r2SCAN meta-GGA predicts that BaIn2Sn3 (C2/m) has a colour CIELAB (L*) of 87, a colour CIELAB (a*) of 0.00, a colour CIELAB (b*) of 2 and a colour CIELAB (C*) of 2.
r2SCAN meta-GGA predicts that La2Sc2Ga2O (I4/mmm) has a colour CIELAB (L*) of 74, a colour CIELAB (a*) of 1, a colour CIELAB (b*) of 3 and a colour CIELAB (C*) of 3.
r2SCAN meta-GGA predicts that La3PtCu3 (Imm2) has a colour CIELAB (L*) of 75, a colour CIELAB (a*) of 6, a colour CIELAB (b*) of 2 and a colour CIELAB (C*) of 7.
r2SCAN meta-GGA predicts that MgAuZn (I4mm) has a colour CIELAB (L*) of 83, a colour CIELAB (a*) of 0.00, a colour CIELAB (b*) of -2 and a colour CIELAB (C*) of 2.
r2SCAN meta-GGA gives Ca3RhIn3Ge2 (P-62m) a colour CIELAB (L*) of 79, a colour CIELAB (a*) of -7, a colour CIELAB (b*) of 7 and a colour CIELAB (C*) of 10.
r2SCAN meta-GGA gives HfTaRu2 (Fm-3m) a colour CIELAB (L*) of 75, a colour CIELAB (a*) of -2, a colour CIELAB (b*) of -4 and a colour CIELAB (C*) of 4.
r2SCAN meta-GGA predicts that Th2TlH4 (I4/mcm) has a colour CIELAB (L*) of 79, a colour CIELAB (a*) of -2, a colour CIELAB (b*) of 6 and a colour CIELAB (C*) of 7.
r2SCAN meta-GGA gives Mg3Ni6Ga2 (Im-3m) a colour CIELAB (L*) of 82, a colour CIELAB (a*) of 1, a colour CIELAB (b*) of 1 and a colour CIELAB (C*) of 2.
r2SCAN meta-GGA gives Mg6Au2Al (Immm) a colour CIELAB (L*) of 93, a colour CIELAB (a*) of -1, a colour CIELAB (b*) of 1 and a colour CIELAB (C*) of 1.
r2SCAN meta-GGA gives Ti4AuInN2 (P-6m2) a colour CIELAB (L*) of 77, a colour CIELAB (a*) of 0.00, a colour CIELAB (b*) of 1 and a colour CIELAB (C*) of 1.
r2SCAN meta-GGA predicts that EuRuRhGe2 (I-4m2) has a colour CIELAB (L*) of 74, a colour CIELAB (a*) of 0.00, a colour CIELAB (b*) of 3 and a colour CIELAB (C*) of 3.
r2SCAN meta-GGA gives Sc3AuN (Pm-3m) a colour CIELAB (L*) of 74, a colour CIELAB (a*) of -9, a colour CIELAB (b*) of 8 and a colour CIELAB (C*) of 12.
r2SCAN meta-GGA predicts that La2RhIr3Ga4 (P-4m2) has a colour CIELAB (L*) of 79, a colour CIELAB (a*) of -2, a colour CIELAB (b*) of 0.00 and a colour CIELAB (C*) of 2.
r2SCAN meta-GGA predicts that HfPd4Zn3 (Pmma) has a colour CIELAB (L*) of 74, a colour CIELAB (a*) of 8, a colour CIELAB (b*) of 2 and a colour CIELAB (C*) of 8.
r2SCAN meta-GGA gives YScIr2 (P4/mmm) a colour CIELAB (L*) of 78, a colour CIELAB (a*) of 6, a colour CIELAB (b*) of 23 and a colour CIELAB (C*) of 24.
r2SCAN meta-GGA predicts that MgTi4Ru5 (P4/mmm) has a colour CIELAB (L*) of 81, a colour CIELAB (a*) of -1, a colour CIELAB (b*) of -2 and a colour CIELAB (C*) of 2.
r2SCAN meta-GGA gives ZrTaNi6 (P-6m2) a colour CIELAB (L*) of 82, a colour CIELAB (a*) of -2, a colour CIELAB (b*) of -3 and a colour CIELAB (C*) of 3.
r2SCAN meta-GGA gives MgHf2Cu6 (P6/mmm) a colour CIELAB (L*) of 81, a colour CIELAB (a*) of 7, a colour CIELAB (b*) of 8 and a colour CIELAB (C*) of 11.
r2SCAN meta-GGA predicts that LiAu2 (Cmcm) has a colour CIELAB (L*) of 87, a colour CIELAB (a*) of -4, a colour CIELAB (b*) of 13 and a colour CIELAB (C*) of 14.
r2SCAN meta-GGA predicts that ZrNb2Ir (F-43m) has a colour CIELAB (L*) of 84, a colour CIELAB (a*) of 0.00, a colour CIELAB (b*) of 0.00 and a colour CIELAB (C*) of 0.00.
r2SCAN meta-GGA predicts that RuAl5 (P-62m) has a colour CIELAB (L*) of 82, a colour CIELAB (a*) of -1, a colour CIELAB (b*) of -2 and a colour CIELAB (C*) of 3.
r2SCAN meta-GGA predicts that HfVFe (Imma) has a colour CIELAB (L*) of 82, a colour CIELAB (a*) of 0.00, a colour CIELAB (b*) of 5 and a colour CIELAB (C*) of 5.
r2SCAN meta-GGA predicts that Mg3ZrCu4 (R-3m) has a colour CIELAB (L*) of 82, a colour CIELAB (a*) of 0.00, a colour CIELAB (b*) of 1 and a colour CIELAB (C*) of 1.
r2SCAN+rVV10 predicts that Pt2Te3S (C2/m) has a colour CIELAB (L*) of 75, a colour CIELAB (a*) of -1, a colour CIELAB (b*) of 0.00 and a colour CIELAB (C*) of 1.